Computed values

Within r²SCAN-L, CdSnSTe (R3m) is found to have a computed energy gap of 0.15 eV.